First-principles data

AcNiRhO6 (actinium nickel rhodium oxide) (P312) by r2SCAN+U shifted to the HSE06 gap => refractive index at 589 nm (across c) 3.45, refractive index at 589 nm (along c) 4.18
Os-Al compound Os2Al3 (I4/mmm), (103)-oriented surface, terminated by Al over Os by r2SCAN meta-GGA => tensile surface stress averaged over directions 4.2 N/m
a-Ti–Zr–O (20.7 at.% Ti, 12.7 at.% Zr and 66.7 at.% O) by r2SCAN+rVV10 (remark: a learned potential made the glass; this method failed its lab check; its conductivities tend to be low) => Allen-Feldman thermal conductivity at 300 K 1.13 W/(m K), thermal diffusivity at 300 K 0.432 mm²/s
La2Zr2O7 (Cmc21) by HSE06 hybrid DFT => calculated band gap 5.34 eV
K2NaAgF6 (potassium sodium silver fluoride) (Fm-3m) by r2SCAN meta-GGA => volume 15.3 Å³/atom
rutile germanium dioxide, (Sb_{Ge} + Vac_{Ge}) complex by r2SCAN meta-GGA => metastable transition level above valence band (-1/-2) 0.63 eV
junction between SrGeO3 and SrTiO3, strained to SrTi0.5Ge0.5O3 (001) by a dielectric-dependent hybrid+SOC => hole barrier from the first layer into the second -0.138 eV, calculated first layer's gap 2.36 eV, calculated second layer's gap 3.55 eV
spinel magnesium cobaltite by r2SCAN+U shifted to the HSE06 gap => onset of direct absorption at 10 per μm 4.45 eV, direct absorption at 589 nm 0.00 per μm, efficiency of an ideal solar cell 0.5 μm thick by direct absorption 0.0 %
AlAgSeS (Cc), point defect Ni_{Al} by r2SCAN with HSE06 band edges (remark: further charges may be stable) => unpaired electrons (charge 0) 3, unpaired electrons (charge -1) 2
strontium thioaluminate (SrAl2S4) (Fddd), (010)-oriented surface, terminated by S over 2 Sr and, on the other side, terminated by S over Al by r2SCAN meta-GGA => mean surface energy 0.68 J/m², filled surface states above valence top 0.61 eV, empty surface states below conduction bottom 0.23 eV, mean tensile surface stress averaged over directions 0.1 N/m
Hf3GeO (Cmcm) by DFT-LDA => density of states within about 0.2 eV of the Fermi level 0.309 states/eV per atom
magnesium pyrovanadate (Mg2V2O7) (P-1), point defect Al_{Mg}, site 2i at 0.01 0.29 0.08, in the growth that favours it most by r2SCAN with HSE06 band edges (remark: further charges may be stable) => formation energy with Fermi level in mid gap -0.58 eV
Ba-Zn-In compound BaZnIn3 (I-4m2) by PET-MAD-S 1.6 (machine-learned potential) => elastic constant C11 68.64 GPa, elastic constant C12 20.44 GPa, elastic constant C13 33.91 GPa, elastic constant C33 74.74 GPa, elastic constant C44 -50.49 GPa
CsIF6 (R-3m) by PBEsol+D3(BJ) (remark: doubtful) => electron effective mass 2.24 m_e
Ni2Sc2O7 (Fd-3m), Ni vacancy by HSE06 hybrid DFT => transition level above valence band (+4/+3) 0.52 eV, transition level below conduction band (+4/+3) 1.48 eV
TaRuPd4 (F-43m) by r2SCAN meta-GGA => elastic constant C44 87.91 GPa, largest spin moment on one atom 1.689 μB, Poisson's ratio (Hill average) 0.324, longitudinal speed of sound in a polycrystal 5.021 km/s, transverse speed of sound in a polycrystal 2.565 km/s, elastic Debye temperature 342.5 K